DFT results

With r2SCAN+U and HSE06, we obtain for Cr4 Ga2 O9 (P3̄c1) a highest LO frequency of the IR-active modes of 738 cm^-1. Calculations on BaTbAgS3 (C2/m) with r2SCAN+rVV10 yield a minimum silver–sulfur bond distance d_min of 2.57 Å, a minimum terbium–sulfur bond distance d_min of 2.75 Å and a minimum barium–sulfur bond distance d_min of 3.07 Å. With HSE, we obtain for Ca1 Cu1 N1 (C2/c) a calculated Eg of 1.5 eV. With optPBE-vdW, we obtain for CaMg2PBi (P3m1) (remark: doubtful: it includes the strain energy of another functional's geometry) a formation energy per atom of -0.8 eV per atom. With r2SCAN+rVV10, we obtain for Ba2 Ge1 H1 Li1 (P2₁/m) an energy above the convex hull of 49 meV per atom, an atomization energy per atom of 3.05 eV per atom and a mass density of 4.59 g/cm3. With GGA-PBEsol, we obtain for Co2 Hf4 Ir1 Rh1 (Amm2) a formation energy per atom of -0.6 eV per atom. With r2SCAN+SOC, we obtain for ZrMnAu4 (P4/mmm) a MAE density of 1.78 MJ/m³, a magneto-crystalline anisotropy energy E_MCA of 1.2 meV per magnetic atom, a magnetic anisotropy field HK of 11 T, a κ (magnetic hardness) of 3.62, a theoretical maximum energy product of 34 kJ/m³ and a spin magnetization μ₀M of 0.41 T. With r2SCAN with HSE06 band edges, we obtain for interstitial H (Hᵢ) in tetragonal Sr₂ZnMoO₆ (remark: further charges may be stable) a zero-phonon line energy E_ZPL for capture of a hole by the defect with charge 0 of 3.05 eV, a reorganization energy for hole capture by the q = 0 defect of 0.81 eV, a mean phonon energy Eph for capture of a hole by the 0 charge state of 74 meV, a lower-bound estimate of the Huang–Rhys parameter S for hole trapping in charge state 0 of 11.0, a classical hole capture barrier (q = 0) of 1.54 eV and an emission peak energy for radiative hole capture in charge state 0 of 2.24 eV. Calculations on Cd1 Mg2 S2 Se1 (Cmc2₁) (at 300 kelvin) with r2SCAN+rVV10 yield a cubic anharmonicity of the forces at classical thermal amplitudes as a percentage of the harmonic term of 22, a percentage share of four-phonon interactions in the scattering of heat-conducting phonons of 13 and an off-diagonal contribution to lattice thermal conductivity in percent of 2. Calculations on Ba3Ga2TiO8 (P-3m1) with HSE yield a calculated minimum direct energy gap of 4.43 eV and a calculated E_gap with SO coupling of 4.28 eV. Calculations on Sr2Sn (Pnma) with r2SCAN+rVV10 yield a magnetic moment of 0.0 Bohr magnetons per atom. With r2SCAN+rVV10, we obtain for C₈H₁₀Br₃NO₈Pb (P1̄) a number of 4p electrons per bromine atom in filled states of 5.0 and a normalized first moment of the occupied Br 4p projected density of states about the VBM of -3.17 eV. Calculations on Ni2AuIn4 (R-3m) with SevenNet-l3i5 (machine-learned potential) yield a formation energy per atom of -0.1 eV per atom. Calculations on Ir1 Ni1 Ru1 Ta1 (Pmmm) with r²SCAN yield a ρλ along the worst axis of 14.3 ×10⁻¹⁶ Ω m². With PET-OMAD-S+D3(BJ) (machine-learned potential), we obtain for ScSbSe3 (P21/m) (+1% uniaxial strain along [100]) a lowest optical-branch frequency at the BZ center (negative for an imaginary mode) of 52.60 cm^-1. With r²SCAN, we obtain for Gd2W2O9 (P21/c) a Gd root mean square displacement (1D RMSD) at 0 K of 0.032 Å, a W root mean square displacement (1D RMSD) at 0 K of 0.027 Å and an O root mean square displacement (1D RMSD) at 0 K of 0.055 Å. With r²SCAN, we obtain for Co2PdPtNi8 (C2/m) a magnetic moment of 0.9 Bohr magnetons per atom. Calculations on ordered Hg₀.₇₅Cd₀.₂₅Te (Pmn2₁) with r2SCAN+SOC (remark: The undoped crystal's own electrons and holes change the coefficient by 10 μV/K or more up to 10¹⁹ per cm³ at 300 K, up to 10¹⁹ at 600 K and up to 10²⁰ at 900 K, and the second set's often at heavier doping and lower temperature too. Those values, of which some even have their sign reversed, hang on the gap, and on giving electrons and holes the same relaxation time. r2SCAN can close a real gap) yield a Sa (undoped, 300 K) of -71 μV/K, a Sa (undoped, 600 K) of -68 μV/K, a Sa (undoped, 900 K) of -66 μV/K, a Seebeck tensor component Sbb at room temperature without doping of -70 μV/K, a Seebeck tensor component Sbb at 600 K without doping of -68 μV/K and a Seebeck tensor component Sbb at 900 K without doping of -64 μV/K. With r2SCAN+rVV10, we obtain for Ba4NTe2 (I4/mmm) a bulk modulus of 35 GPa. With r²SCAN, we obtain for Mn2Fe5Al (I4/mmm) an Im ε_inter at ħω = 3 eV of 17 and an Im ε_inter at ħω = 5 eV of 6.8. With r²SCAN, we obtain for Sb1 Si3 Zr5 (P6₃/mcm) a Bader partial charge averaged over Zr sites of 1.22 e, a Bader partial charge averaged over Si sites of -1.69 e and a Bader partial charge averaged over Sb sites of -0.99 e. With r2SCAN shifted to the HSE06 gap, we obtain for Ba2 Dy1 Np1 O6 (C2/m) (remark: 4f levels left out) a direct absorption onset at α = 1 μm⁻¹ of 4.63 eV, a calculated blueshift of the absorption onset from the bandgap of 1.54 eV, a direct absorption onset at α = 10 μm⁻¹ of 5.63 eV, a direct contribution to the absorption coefficient at 589 nm of 0.00 per μm and an ideal solar conversion efficiency of a 0.5 micron thick PV cell without phonon-assisted absorption of 0.9 %. Calculations on cubic CaSe(100) contacted by pyrite-type CuS₂(100) with r2SCAN+rVV10 with HSE06 band edges (remark: this method failed a lab check: a barrier's change between two metals on one substrate) yield an n-type SBH of 2.45 eV and a p-type SBH of 0.393 eV. Calculations on a (112̄1) slab of Ga1 Pd1 U1 (P6̄2m) (outermost layer PdGa, subsurface U) with r²SCAN yield a work function Φ of 3.8 eV. With r2SCAN with hybrid band edges, we obtain for the amorphous TbO₀.₉₁N₀.₃₉/4H-SiC insulator-semiconductor interface (remark: a learned potential made the glass; this method failed a lab check: barrier for electrons; 4f levels left out) a conduction band offset (barrier for electrons) of -0.164 eV. Calculations on N2 Ra2 Zn1 (I4/mmm) with r2SCAN shifted to the HSE06 gap yield a calculated blueshift of the absorption onset from the bandgap of 0.50 eV, a direct absorption onset at α = 10 μm⁻¹ of 2.49 eV, a direct contribution to the absorption coefficient at 589 nm of 6.1 per μm and an ideal solar conversion efficiency of a 0.5 micron thick PV cell without phonon-assisted absorption of 18.8 %. With v2-sregTM, we obtain for Co1 Fe5 (Cmmm) a D(E) averaged from about 0.2 eV below to about 0.2 eV above EF of 0.540 states/eV per atom, a near-EF spin polarization of 8.65 % and a largest atomic spin magnetic moment of 2.576 Bohr magnetons. With r2SCAN+U, we obtain for F6 K1 Pu1 Rb2 (C2/m) a number of 5f electrons per plutonium atom in filled states of 5.2, a normalized first moment of the occupied Pu 5f projected density of states about the VBM of -0.47 eV, a number of 2p electrons per fluorine atom in filled states of 5.6 and a normalized first moment of the occupied F 2p projected density of states about the VBM of -5.11 eV. With GGA-PBEsol, we obtain for Ca2 Cu2 O2 S2 Zn1 (I4/mmm) an average volume per atom of 14 Å3/atom. With optPBE-vdW, we obtain for ordered TaHfGe₀.₅Si₀.₅ (P4mm) a D(E) averaged from about 0.2 eV below to about 0.2 eV above EF of 0.656 states/eV per atom. Calculations on a (101̄0) slab of Er1 Ir1 Sn1 (P6̄2m) (outermost layer Er, subsurface Ir) with r²SCAN yield a work function Φ of 3.7 eV. With r2SCAN+rVV10, we obtain for HgZnSe2 (P-4m2) an energy offset between the first and second valence bands of 0.00 eV.